Simulation summary

Crystal  Space group  System  Method  Remark  Result  experimental value
Ca2VO4Cl  Pbcm  at 600 K  DFT-r2SCAN  -  lattice thermal conductivity along the a axis 1.1 W m-1 K-1; κ_L,b 1.7 W m-1 K-1; c-axis phonon thermal conductivity k_ph 1.3 W m-1 K-1  -
Co2TeO3  C2/c  T = 300 K  r2SCAN+U  -  lattice thermal conductivity 4.6 W m-1 K-1; isotopically pure lattice thermal conductivity 4.6 W m-1 K-1; κ_lat (grain size 100 nm) 3.0 W m-1 K-1; phononic thermal diffusivity 1.9 mm²/s; isochoric heat capacity Cv 2.43 MJ/(m³ K); heat-capacity-weighted anharmonic linewidth (% of frequency) 2.7  -
BaCo2(PO4)2  R-3  at 300 K  r2SCAN+U  -  lattice thermal conductivity along the a axis 4.7 W m-1 K-1; κ_L,b 4.7 W m-1 K-1; c-axis phonon thermal conductivity k_ph 2.0 W m-1 K-1  -
chalcopyrite CdGeP2  -  T = 300 K  DFT-r2SCAN  -  lattice thermal conductivity along the a axis 14 W m-1 K-1; κ_L,b 14 W m-1 K-1; c-axis phonon thermal conductivity k_ph 14 W m-1 K-1  thermal conductivity 0.11 W/(cm K) (polycrystal, 298.2 K, n-type, stoichiometric), thermal conductivity 11 W/(m K) (298 K)
AlB2 (aluminum boride)  P6/mmm  T = 600 K  DFT-r2SCAN  metallic, and in good metals electrons carry most of the heat; by r2SCAN, their part is 180 W/(m K) at 300 K; the lattice part leaves out scattering by electrons, so may be too high  lattice thermal conductivity along the a axis 23 W m-1 K-1; κ_L,b 23 W m-1 K-1; c-axis phonon thermal conductivity k_ph 10 W m-1 K-1  -
Yb2CuGe4O12  P-1  T = 600 K  DFT-r2SCAN  -  lattice thermal conductivity along the a axis 2.1 W m-1 K-1; κ_L,b 2.3 W m-1 K-1; c-axis phonon thermal conductivity k_ph 2.1 W m-1 K-1  -
Sr2AgF8 (strontium silver fluoride)  Immm  T = 300 K  DFT-r2SCAN  -  lattice thermal conductivity 1.7 W m-1 K-1; isotopically pure lattice thermal conductivity 1.7 W m-1 K-1; κ_lat (grain size 100 nm) 1.5 W m-1 K-1; phononic thermal diffusivity 0.60 mm²/s; isochoric heat capacity Cv 2.77 MJ/(m³ K); heat-capacity-weighted anharmonic linewidth (% of frequency) 5.7  -
Sr2ZnBiAs (strontium zinc bismuth arsenide)  Cmc2_1  T = 300 K  r2SCAN+rVV10  -  lattice thermal conductivity along the a axis 2.2 W m-1 K-1; κ_L,b 0.97 W m-1 K-1; c-axis phonon thermal conductivity k_ph 1.2 W m-1 K-1  -